F4̄3m GaSb(110)/Pm3̄m BaSnO₃(110) heterojunction, lattice match 2 by r2SCAN+rVV10 with HSE06 band edges -> barrier height for holes going from GaSb to BaSnO₃ 3.21 eV, barrier height for electrons going from BaSnO₃ to GaSb 1.24 eV
Fm3̄m Mg₂Si(110)/P2₁2₁2₁ GeF₂(011) heterojunction by r2SCAN+rVV10 with HSE06 band edges -> barrier height for holes going from Mg₂Si to GeF₂ 2.48 eV, barrier height for electrons going from GeF₂ to Mg₂Si -2.12 eV
I4̄2d AgAlS₂(101)/F4̄3m BeTe(110) heterojunction by r2SCAN+rVV10 with HSE06 band edges -> barrier height for holes going from AgAlS₂ to BeTe -0.83 eV, barrier height for electrons going from BeTe to AgAlS₂ -0.02 eV
R3̄m KYS₂(0001)/I4/mmm KAgO(110) heterojunction by r2SCAN+rVV10 with HSE06 band edges -> barrier height for holes going from KYS₂ to KAgO 0.0829 eV, barrier height for electrons going from KAgO to KYS₂ 0.375 eV
Fm3̄m BaF₂(111)/I4/mmm Bi₂O₂Se(103) heterojunction by r2SCAN+rVV10 with HSE06 band edges -> barrier height for holes going from BaF₂ to Bi₂O₂Se -4.14 eV, barrier height for electrons going from Bi₂O₂Se to BaF₂ 3.74 eV
I4₁/amd TiO₂(112)/I4̄2d ZnGeP₂(100) heterojunction by r2SCAN+rVV10 with HSE06 band edges -> barrier height for holes going from TiO₂ to ZnGeP₂ -2.52 eV, barrier height for electrons going from ZnGeP₂ to TiO₂ -0.80 eV
Pm-3m CsHgF3(100) on Fm-3m KI(100) by r2SCAN+rVV10 with HSE06 band edges -> barrier height for holes going from CsHgF₃ to KI -0.47 eV, barrier height for electrons going from KI to CsHgF₃ -2.85 eV
P6₃/mmc Al₅C₃N(0001)/P6₃/mmc WS₂(0001) heterojunction by r2SCAN+rVV10 with HSE06 band edges -> barrier height for holes going from Al₅C₃N to WS₂ 0.59 eV, barrier height for electrons going from WS₂ to Al₅C₃N 1.38 eV